DFT results

## K2Mg3F8 in C2/m
r2SCAN meta-GGA results
energy above hull (E_hull): 73 meV atom⁻¹
cohesive energy: 4.63 eV per atom
D_calc: 2.64 g cm⁻³

## Cl8 Pt1 Sr2 in No. 12
r2SCAN+rVV10 results
energy above hull (E_hull): 79 meV atom⁻¹
cohesive energy: 3.71 eV per atom
D_calc: 3.43 g cm⁻³
formation energy per atom including spin-orbit coupling: -1.854 eV per atom

## Rb3 Sc2 Sm1 Te6 in No. 12
r2SCAN+rVV10 results
remark: 4f levels left out
energy above hull (E_hull): 9 meV atom⁻¹
D_calc: 4.98 g cm⁻³

## C12H13BF2O4 in No. 2
r2SCAN+rVV10 results
energy above hull (E_hull): 172 meV atom⁻¹
cohesive energy: 5.03 eV per atom
D_calc: 1.56 g cm⁻³

## Cd1 Ga2 I6 in No. 146
r2SCAN+rVV10 results
energy above hull (E_hull): 0.0 meV atom⁻¹
cohesive energy: 2.37 eV per atom
D_calc: 4.96 g cm⁻³
formation energy per atom including spin-orbit coupling: -0.563 eV per atom

## ReAlGe in I4mm
r2SCAN meta-GGA results
energy above hull (E_hull): 0.0 meV atom⁻¹
cohesive energy: 5.27 eV per atom
D_calc: 11.12 g cm⁻³
formation energy per atom including spin-orbit coupling: -0.230 eV per atom

## Sr2Mg(OH)6 in P21/c
r2SCAN meta-GGA results
energy above hull (E_hull): 0.0 meV atom⁻¹
cohesive energy: 4.37 eV per atom
D_calc: 3.50 g cm⁻³

## Ca2 Cl3 I1 in No. 12
r2SCAN+rVV10 results
energy above hull (E_hull): 38 meV atom⁻¹
cohesive energy: 4.17 eV per atom
D_calc: 2.79 g cm⁻³
formation energy per atom including spin-orbit coupling: -2.525 eV per atom

## PuOBr (plutonium(III) oxybromide) in No. 129
r2SCAN meta-GGA results
energy above hull (E_hull): 0.0 meV atom⁻¹
cohesive energy: 5.39 eV per atom
D_calc: 8.57 g cm⁻³
formation energy per atom including spin-orbit coupling: -2.892 eV per atom
observed: density 9.07 g/cm³ (tetragonal, PbFCl type), formation enthalpy -872.8 kJ/mol

## NiRuF6 in R-3
r2SCAN+U results
energy above hull (E_hull): 0.0 meV atom⁻¹
D_calc: 4.70 g cm⁻³

## Cs2 Te3 Zr1 in No. 63
r2SCAN+rVV10 results
energy above hull (E_hull): 0.0 meV atom⁻¹
cohesive energy: 3.78 eV per atom
D_calc: 4.64 g cm⁻³
formation energy per atom including spin-orbit coupling: -1.263 eV per atom

## Np3O8 (trineptunium octoxide) in No. 65
r2SCAN+U results
energy above hull (E_hull): 42 meV atom⁻¹
D_calc: 8.40 g cm⁻³

## LiU3O8 in Amm2
r2SCAN+U results
energy above hull (E_hull): 2 meV atom⁻¹
D_calc: 8.19 g cm⁻³

## CuCmS2 in No. 14
r2SCAN meta-GGA results
energy above hull (E_hull): 0.0 meV atom⁻¹
cohesive energy: 4.93 eV per atom
D_calc: 8.04 g cm⁻³
net magnetisation: 0.00 μB per formula unit
formation energy per atom including spin-orbit coupling: -1.517 eV per atom

## Br6 Cd1 K1 Np1 in No. 163
r2SCAN+U results
energy above hull (E_hull): 34 meV atom⁻¹
D_calc: 4.33 g cm⁻³

## Cu2 Np1 S4 Tl2 in No. 12
r2SCAN meta-GGA results
energy above hull (E_hull): 0.0 meV atom⁻¹
cohesive energy: 4.07 eV per atom
D_calc: 7.33 g cm⁻³
formation energy per atom including spin-orbit coupling: -0.908 eV per atom

## NpF5 (neptunium(V) fluoride) in No. 15
r2SCAN+rVV10 results
energy above hull (E_hull): 43 meV atom⁻¹
cohesive energy: 5.11 eV per atom
D_calc: 5.90 g cm⁻³
formation energy per atom including spin-orbit coupling: -3.581 eV per atom

## NaLi2BeF6 in C2/c
r2SCAN meta-GGA results
energy above hull (E_hull): 53 meV atom⁻¹
cohesive energy: 4.22 eV per atom
D_calc: 2.18 g cm⁻³

## Bi1 Mn2 O8 Pa1 in No. 119
r2SCAN+U results
energy above hull (E_hull): 211 meV atom⁻¹
D_calc: 6.88 g cm⁻³
formation energy per atom including spin-orbit coupling: -2.141 eV per atom

## Cl6 Ga1 In1 Tl2 in No. 148
r2SCAN+rVV10 results
energy above hull (E_hull): 68 meV atom⁻¹
cohesive energy: 3.06 eV per atom
D_calc: 4.71 g cm⁻³
formation energy per atom including spin-orbit coupling: -1.194 eV per atom

## GaSiSe in R-3m
r2SCAN+rVV10 results
energy above hull (E_hull): 4 meV atom⁻¹
cohesive energy: 3.96 eV per atom
D_calc: 4.22 g cm⁻³

## Cs2 F12 Hg3 Rb1 in No. 5
r2SCAN meta-GGA results
energy above hull (E_hull): 23 meV atom⁻¹
cohesive energy: 2.68 eV per atom
D_calc: 5.57 g cm⁻³
formation energy per atom including spin-orbit coupling: -1.911 eV per atom

## Ba1 Hf1 O6 Sr1 Zr1 in No. 216
r2SCAN meta-GGA results
energy above hull (E_hull): 26 meV atom⁻¹
cohesive energy: 6.89 eV per atom
D_calc: 6.80 g cm⁻³
formation energy per atom including spin-orbit coupling: -3.597 eV per atom

## (NH4)2Zn5(HPO3)6·4H2O in No. 2
r2SCAN+rVV10 results
energy above hull (E_hull): 14 meV atom⁻¹
cohesive energy: 4.09 eV per atom
D_calc: 2.58 g cm⁻³

## Li4Np3Se8 in R-3m
r2SCAN+rVV10 results
energy above hull (E_hull): 74 meV atom⁻¹
cohesive energy: 4.34 eV per atom
D_calc: 5.88 g cm⁻³
formation energy per atom including spin-orbit coupling: -1.470 eV per atom

## C7H13NO2S2 in No. 4
r2SCAN+rVV10 results
energy above hull (E_hull): 150 meV atom⁻¹
cohesive energy: 4.30 eV per atom
D_calc: 1.57 g cm⁻³

## Fe1 Mn1 Na2 O4 in No. 10
r2SCAN+U results
energy above hull (E_hull): 25 meV atom⁻¹
D_calc: 4.33 g cm⁻³

## Ni2In-type Rb2S in P63/mmc
r2SCAN+rVV10 results
energy above hull (E_hull): 29 meV atom⁻¹
cohesive energy: 2.78 eV per atom
D_calc: 3.55 g cm⁻³
observed: Rb2S (Fm-3m): cohesive energy 191.1 kcal/mol; Rb2S (cubic, Fm-3m): density 2.91 g/cm³ (298 K)

## UGeMoO6 in P42nm
r2SCAN+U results
energy above hull (E_hull): 55 meV atom⁻¹
D_calc: 7.67 g cm⁻³

## Bi2 S2 Te1 in No. 166
r2SCAN+rVV10 results
energy above hull (E_hull): 87 meV atom⁻¹
cohesive energy: 3.06 eV per atom
D_calc: 7.00 g cm⁻³
formation energy per atom including spin-orbit coupling: -0.192 eV per atom

## La3 O14 Sb3 Zn2 in No. 166
r2SCAN meta-GGA results
energy above hull (E_hull): 0.0 meV atom⁻¹
cohesive energy: 5.24 eV per atom
D_calc: 6.54 g cm⁻³
formation energy per atom including spin-orbit coupling: -2.410 eV per atom

## F8 Li1 Na1 Y2 in No. 63
r2SCAN meta-GGA results
energy above hull (E_hull): 15 meV atom⁻¹
cohesive energy: 5.51 eV per atom
D_calc: 3.94 g cm⁻³